Computed values

tetragonal Ni4BiSn2Sb [I4/mmm] | PBEsol+DMFT | maximum long-time d-shell magnetic moment in the paramagnetic phase 0.064 μ_B | maximum equal-time d-shell moment 0.959 μ_B | m*/m_band 1.229
tetragonal NiSiP2 [P-4m2], (001) biaxial strain, ε∥ = +1%, ε⊥ = 0 | PBEsol+DMFT | maximum long-time d-shell magnetic moment in the paramagnetic phase 0.092 μ_B | maximum equal-time d-shell moment 1.025 μ_B | m*/m_band 1.247
RbCrTeO6 [P312], at 5 GPa | PBEsol+DMFT | maximum long-time d-shell magnetic moment in the paramagnetic phase 1.012 μ_B | maximum equal-time d-shell moment 1.839 μ_B | m*/m_band 3.347
tetragonal HfTiAg2 [P4mm], molybdenum-for-hafnium substitution (Mo_Hf), on 1 of 8 sublattice sites | PBEsol+DMFT | maximum long-time d-shell magnetic moment in the paramagnetic phase 0.192 μ_B | maximum equal-time d-shell moment 1.849 μ_B
cubic ZrTiCo2 [Fm-3m] | PBEsol+DMFT | maximum long-time d-shell magnetic moment in the paramagnetic phase 0.505 μ_B | maximum equal-time d-shell moment 1.616 μ_B | m*/m_band 1.734
hexagonal RhNiP(10-10) slab [P-62m], 5.1 Å thin film | PBEsol+DMFT | maximum long-time d-shell magnetic moment in the paramagnetic phase 0.090 μ_B | maximum equal-time d-shell moment 1.188 μ_B | m*/m_band 1.230
VCu7 [Fm-3m] | PBEsol+DMFT | maximum long-time d-shell magnetic moment in the paramagnetic phase 2.919 μ_B | maximum equal-time d-shell moment 3.207 μ_B
orthorhombic Mg2NbO3 [Immm], fixed Mg2VO3 cell | PBEsol+DMFT | maximum long-time d-shell magnetic moment in the paramagnetic phase 0.903 μ_B | maximum equal-time d-shell moment 1.791 μ_B | m*/m_band 2.322
Pb3O4 [Pbam], Co substituting for Pb (site 1 of 2), 1 in 12 | PBEsol+DMFT | maximum long-time d-shell magnetic moment in the paramagnetic phase 1.071 μ_B | maximum equal-time d-shell moment 1.611 μ_B
monoclinic Li3CuAgO4 [Cm] | PBEsol+DMFT | maximum long-time d-shell magnetic moment in the paramagnetic phase 0.691 μ_B | maximum equal-time d-shell moment 0.864 μ_B
triclinic MgMnIn4Se5S3 [P1] | PBEsol+DMFT | maximum long-time d-shell magnetic moment in the paramagnetic phase 4.465 μ_B | maximum equal-time d-shell moment 4.511 μ_B
natrochalcite-type NaH3Co2Mo2O10 | PBEsol+DMFT | maximum long-time d-shell magnetic moment in the paramagnetic phase 2.859 μ_B | maximum equal-time d-shell moment 2.887 μ_B
mawsonite (Cu6Fe2SnS8), -1.5% (001) biaxial strain | PBEsol+DMFT (remark: not the ground state) | maximum long-time d-shell magnetic moment in the paramagnetic phase 2.769 μ_B | maximum equal-time d-shell moment 2.960 μ_B
CaCdCu4O6 [Pmm2], -0.5% biaxial strain in the (001) plane | PBEsol+DMFT | maximum long-time d-shell magnetic moment in the paramagnetic phase 0.833 μ_B | maximum equal-time d-shell moment 0.935 μ_B
rhombohedral Hf2Mn3Fe [R-3m] | PBEsol+DMFT | maximum long-time d-shell magnetic moment in the paramagnetic phase 0.833 μ_B | maximum equal-time d-shell moment 2.180 μ_B | m*/m_band 1.857
MoRh [P4/mmm] | PBEsol+DMFT | maximum long-time d-shell magnetic moment in the paramagnetic phase 0.045 μ_B | maximum equal-time d-shell moment 1.774 μ_B | m*/m_band 1.135
tetragonal Nb3Ru [P4/mmm] | PBEsol+DMFT | maximum long-time d-shell magnetic moment in the paramagnetic phase 0.105 μ_B | maximum equal-time d-shell moment 1.724 μ_B | m*/m_band 1.112
tetragonal Ni5Au2Sb [I4/mmm] | PBEsol+DMFT | maximum long-time d-shell magnetic moment in the paramagnetic phase 0.202 μ_B | maximum equal-time d-shell moment 0.997 μ_B | m*/m_band 1.650
hexagonal Hf2CrB6(10-10) slab [P6/mmm], 4.6 Å thin film | PBEsol+DMFT | maximum long-time d-shell magnetic moment in the paramagnetic phase 1.061 μ_B | maximum equal-time d-shell moment 2.122 μ_B | m*/m_band 2.120
monoclinic AuRhS2 [P2/c] | PBEsol+DMFT | maximum long-time d-shell magnetic moment in the paramagnetic phase 0.018 μ_B | maximum equal-time d-shell moment 1.160 μ_B
cubic WIrCoCu [F-43m], under 6 GPa pressure | PBEsol+DMFT | maximum long-time d-shell magnetic moment in the paramagnetic phase 0.631 μ_B | maximum equal-time d-shell moment 1.526 μ_B | m*/m_band 1.718
Ti6CoS2 [P31m] | PBEsol+DMFT | maximum long-time d-shell magnetic moment in the paramagnetic phase 0.156 μ_B | maximum equal-time d-shell moment 1.630 μ_B
orthorhombic Mn5In [Cmmm] | PBEsol+DMFT | maximum long-time d-shell magnetic moment in the paramagnetic phase 3.186 μ_B | maximum equal-time d-shell moment 3.415 μ_B
Pd6NiBi [P4/mmm] | PBEsol+DMFT | maximum long-time d-shell magnetic moment in the paramagnetic phase 0.798 μ_B | maximum equal-time d-shell moment 1.051 μ_B
TiZrZn2 [Fm-3m], on the lattice of HfZrZn2 | PBEsol+DMFT | maximum long-time d-shell magnetic moment in the paramagnetic phase 0.303 μ_B | maximum equal-time d-shell moment 1.764 μ_B | m*/m_band 1.234
HfNi2Si2 [I4/mmm], -0.75% uniaxial strain along [100] | PBEsol+DMFT | maximum long-time d-shell magnetic moment in the paramagnetic phase 0.058 μ_B | maximum equal-time d-shell moment 0.963 μ_B | m*/m_band 1.137
Mn2CoSn [F-43m], +1% biaxial strain in the (111) plane | PBEsol+DMFT | maximum long-time d-shell magnetic moment in the paramagnetic phase 3.590 μ_B | maximum equal-time d-shell moment 3.733 μ_B
hexagonal Zr4RuAlC2 [P-6m2] | PBEsol+DMFT | maximum long-time d-shell magnetic moment in the paramagnetic phase 0.171 μ_B | maximum equal-time d-shell moment 1.499 μ_B | m*/m_band 1.081
tetragonal CrRePt6 [P4/mmm] | PBEsol+DMFT | maximum long-time d-shell magnetic moment in the paramagnetic phase 4.083 μ_B | maximum equal-time d-shell moment 4.207 μ_B
Ru3PtAl4 [Pmmm] | PBEsol+DMFT | maximum long-time d-shell magnetic moment in the paramagnetic phase 0.079 μ_B | maximum equal-time d-shell moment 1.370 μ_B | m*/m_band 1.137